Q: What does HSE06 hybrid DFT give for a Sn dopant on a Nb site (Sn_{Nb}) in palmierite-type Ba3Nb2O8 [R-3m, no. 166] (substituted fraction x = 1/4) (remark: doubtful: it includes the strain energy of another functional's geometry)?
A: The substitutional energy is 8.3 eV.